Simulation summary

monoclinic BaSb2F8(100) slab (space group #12), outermost layer F, subsurface Sb | r2SCAN+rVV10 | out-of-plane displacement of outer fluorine atoms (positive away from the slab centre) 0.06 Å
MgLa2P2, (100) film, thickness t ≈ 12 Å (ordered-cell indices) | HSE12s | calculated energy gap 0.00 eV
RbI (100) [Fm-3m]/MoTe2 (0001) [P6_3/mmc] interface, lattice match 2 | r2SCAN+rVV10 | separation work 0.211 J/m^2 | minimum distance across the interface d_min 3.85 Å | interface dipole potential step ΔV -0.170 eV
Ge2SeTe, sheet, εxx = +3%, other strain components zero, x ∥ shortest lattice vector | PBEsol | CBM effective mass 0.10 m_0
rhombohedral AlBP2 (space group #160), at 6 GPa | N12-SX | calculated energy gap 1.13 eV
α-GaPO4 (space group #152), T = 300 K | r²SCAN | phonon frequency below which 50% of the heat is carried for a grain size of 100 nm 59 cm⁻¹ | phonon frequency below which 90% of the heat is carried for a grain size of 100 nm 152 cm⁻¹
beta-Si3N4 (space group #176), pair made of a substitutional Ge impurity at the Si site and a substitutional C impurity at the Si site | HSE06 (remark: the host may rearrange around C_Si–Ge_Si(-4); some electrons of C_Si–Ge_Si(-4) may be the host's own; C_Si–Ge_Si(-4) may not be converged) | binding energy Eb (> 0 is attractive) for (C(Si)–Ge(Si))^{-4} from C(Si)^{-2} + Ge(Si)^{-2} -0.40 eV
orthorhombic AgPSe (space group #62), biaxial ε∥ = +1.6%, (001) plane | r²SCAN | unit cell dimension a 12.61 Å | unit cell dimension b 3.710 Å | unit-cell edge length c 5.908 Å | ρ 5.234 g cm⁻³ | mean nearest-neighbour (NN) spacing 2.294 Å | shortest bond length from P to its first coordination sphere 2.240 Å
monoclinic TlCoCrF6 (space group #8) | HSE06 | magnitude of the largest Co magnetic moment within atomic spheres 2.65 μB | magnitude of the largest Cr magnetic moment within atomic spheres 2.41 μB
CaNdNiO4 (space group I4mm), (001) surface | r²SCAN | specific surface energy 1.14 J/m^2
HfSiS (001) [P4/nmm]/Ca3V2O8 (100) [C2/m] interface | r2SCAN+rVV10 (remark: this method failed a lab check: work of separation) | separation work 0.80 J/m^2
monoclinic Br2ICl (space group #12), biaxial ε∥ = +1.5%, (001) plane | TPSSh | calculated lowest direct bandgap 2.109 eV
CsV3TeSe2 (space group P21/m) | r2SCAN+D4 | energy lowering from the most stable collinear to a spiral spin structure 0.0 meV per magnetic atom | magnitude of the spin-spiral wave vector q 0 ° per nm | departure from collinearity between the closest mutually rotated neighbouring moments in the spiral 0.00 degrees
L12 ZrRh3 (space group #221) | r²SCAN | 4d orbital population per Zr atom (occupied states) 2.9 | occupied Zr 4d band center relative to the Fermi level -2.89 eV | 4d orbital population per Rh atom (occupied states) 8.2 | occupied Rh 4d band center relative to the Fermi level -2.61 eV
monoclinic BaAcAlS4 (space group #11) | HSE06 | calculated lowest direct bandgap 3.05 eV | calculated energy gap including spin-orbit interaction 2.85 eV | calculated spin-orbit-corrected direct band-gap energy 3.05 eV
tetragonal Ti2Fe2Co2SnGe (space group #99) | r²SCAN | shear modulus 99 GPa | tensile modulus 247 GPa